First-principles data

TiSi₃C₄ [P3m1], 5 GPa by DFT-r2SCAN → volume 10.8 Å³ per atom
Pt₂Cu₅Al [Pbam] by DFT-r2SCAN → reflectivity for light of wavelength 450 nm 56 %, reflectivity for light of wavelength 550 nm 61 %, reflectivity for light of wavelength 633 nm 66 %, reflectivity for light of wavelength 650 nm 67 %
lithium calcium germanate (Li₂CaGeO₄) [I4̄2m], lithium monovacancy by r²SCAN with HSE06 band edges (remark: further charges may be stable) → unpaired electron number in the q = 0 state 1, unpaired electron number in the q = -1 state 0.00
Fe2WO6 [Pnnm] by r²SCAN+U → unsigned on-site spin magnetic moment (Fe, w/ SOC) 3.92 μ_B